First-principles data

Q: What does r2SCAN+rVV10 give for Ra₂AtBrF₂ [P4mm]?
A: The mh* (ab plane) is 1.3 m_e and the mh* (∥ c) is 45 m_e.

Task: estimate the r²SCAN result for Hf₂CuGa₃ [Cm].
Answer: B0 135 GPa

Q: What does r²SCAN give for Pt2Ag5 [C2/m]?
A: The elastic stiffness C44 is 62.9 GPa, the elastic stiffness C55 is 36.7 GPa, the elastic stiffness C66 is 50.9 GPa, the elastic stiffness C15 is -17.6 GPa, the elastic stiffness C25 is -6.3 GPa and the elastic stiffness C35 is 19.8 GPa.

Task: estimate the r²SCAN result for YAu₄Ga₂Al [R3̄m].
Answer: Ga 4p PDOS per atom integrated over occupied states 2.4, normalized first moment of the occupied Ga 4p projected density of states about EF -3.66 eV, Al 3p PDOS per atom integrated over occupied states 2.3 and normalized first moment of the occupied Al 3p projected density of states about EF -4.75 eV

Q: What does r²SCAN give for ordered Ba₀.₅Sr₀.₅CO₃ [C2/c]?
A: The average electron effective mass is 1.10 m_e.

Task: estimate the HSE06+D3 result for NaGeN [R3m].
Answer: mean atomic volume 13.5 A^3/atom

Q: What does r²SCAN give for zinc-blende GaP [F-43m]?
A: The explicit (electron-phonon) part of the temperature derivative of the energy gap at 300 K is -0.34 meV/K, the constant-volume zero-point band-gap renormalisation is -68 meV and the phonon-induced band gap shift at 300 K (fixed lattice, including zero-point motion) is -134 meV.

Task: estimate the r²SCAN result for CsFeVSe₃ [P2₁/m].
Answer: mean atomic volume 26.3 A^3/atom

Task: estimate the r²SCAN result for K₂ThW₃O₁₂ [R3̄m].
Answer: electron effective mass for density of states calculations 7.4 m_e, conduction band effective density of states Nc at 300 K 5.1e+20 cm⁻³, energy separation to the next conduction band 0.00 eV, hole effective mass 2.2 m_e, density-of-states mass md* for holes 6.8 m_e and VB effective density of states at 300 K 4.5e+20 cm⁻³

Q: What does SevenNet-l3i5 (machine-learned potential) give for TbGeBi [Cmcm]?
A: The Voigt–Reuss–Hill shear modulus is 23.45 GPa, the aggregate Young's modulus Y (VRH) is 62.51 GPa, the ν_VRH is 0.333, the longitudinal wave speed cL in a polycrystal is 3.173 km/s, the transverse elastic wave velocity in the polycrystal is 1.589 km/s and the Debye temperature from elastic constants is 178.6 K.

Q: What does r2SCAN+SOC give for ZrMnSb [Pnma]?
A: The m_orb(Zr) for M ∥ b is -0.001 μB.

Q: What does GGA-PBEsol give for LaPtCu₂ [R3m] (remark: without LO-TO splitting)?
A: The highest optical phonon frequency at Γ is 230 cm-1.

Q: What does r2SCAN+rVV10 give for NaCrP₂Se₆ [C2]?
A: The Curie–Weiss temperature is 67 K.

Task: estimate the r2SCAN+rVV10 shifted to the HSE06 gap result for Cs2RbYBr6 [P21/c].
Answer: n∞ 1.69, high-frequency dielectric constant 2.87, refractive index at a wavelength of 589 nm 1.72, birefringence Δn at long wavelengths 0.008, birefringence at a wavelength of 589 nm 0.008 and Abbe number Vd 34

Task: estimate the r²SCAN result for NiCr2S4 [C2/m].
Answer: electric field gradient Vzz at Ni -1.69 ×10²¹ V/m², nickel electric field gradient (EFG) asymmetry parameter 0.81, absolute value of eQV_zz/h at the nickel nucleus 6.60 MHz, highest nuclear quadrupole resonance frequency of nickel 3.64 MHz, electric field gradient Vzz at Cr -1.19 ×10²¹ V/m² and chromium electric field gradient (EFG) asymmetry parameter 0.20

Task: estimate the r²SCAN result for HfAg₂Zn₃ [P6/mmm].
Answer: unscreened free-carrier plasma energy ħω_p 4.64 eV, minimum unscreened plasma energy over polarizations 3.95 eV, first (lowest) plasmon energy 10.34 eV, localized surface plasmon resonance quality factor −ε1/ε2 at 633 nm 0.39, solar absorptance at zero transmittance 38 % and visible light transmittance of a 10 nm film 29 %